DFT results

| crystal | method | remark | result |
|---|---|---|---|
| I4/mmm TiH$_{2}$(101) grown on I4/mmm Ca$_{4}$Bi$_{2}$O(001) | r²SCAN+rVV10 | this method failed a lab check: work of separation | W$_{sep}$ 0.77 J/m² |
| Pm$\bar{3}$m LaZn(100) grown on Cmcm La$_{3}$TaO$_{7}$(001) | r²SCAN+rVV10 | this method failed a lab check: work of separation | W$_{sep}$ 1.69 J/m² |
| I4/mmm Bi$_{2}$O$_{2}$Te(103) grown on P6$_{3}$mc BeO(10$\bar{1}$0) | r²SCAN+rVV10 | - | W$_{sep}$ 1.07 J/m²; minimum atom–atom distance between film and substrate 1.66 Å; interface dipole -0.601 eV |
| P63/m Nb3Te4(10-10) on I41/amd TiO2(101) | r²SCAN+rVV10 | this method failed a lab check: work of separation | W$_{sep}$ 1.23 J/m² |
| Pnma HfSi(001) grown on P$\bar{1}$ CaGe$_{2}$O$_{5}$(100) | r²SCAN+rVV10 | this method failed a lab check: work of separation | W$_{sep}$ 2.54 J/m² |
| F$\bar{4}$3m BN(100) grown on I$\bar{4}$2m Cu$_{2}$CdSnS$_{4}$(001) | r²SCAN+rVV10 | - | W$_{sep}$ 1.27 J/m²; minimum atom–atom distance between film and substrate 1.82 Å; interface dipole -0.606 eV |
| Fm$\bar{3}$m NaCl(110) grown on P6$_{3}$/mmc LiO(0001), fit 2 | r²SCAN+rVV10 | - | W$_{sep}$ 0.873 J/m²; minimum atom–atom distance between film and substrate 2.15 Å; interface dipole 1.83 eV |
| Pnnm RuSb$_{2}$(110) grown on F$\bar{4}$3m TaRuSb(110) | r²SCAN+rVV10 | - | W$_{sep}$ 1.93 J/m²; minimum atom–atom distance between film and substrate 2.51 Å; interface dipole 0.20 eV |